First-principles data

Crystal, Space group, Functional, Result
Au4In2Ga, "Cmcm, no. 63", DFT-r2SCAN, volume of the conventional unit cell 621.6 Å³; number of formula units Z 4; volume per atom 22.20 Å³
AlB2, "P6/mmm, no. 191", DFT-PBEsol, volume of the conventional unit cell (3 atoms) 25.37 Å³; volume per atom 8.457 Å³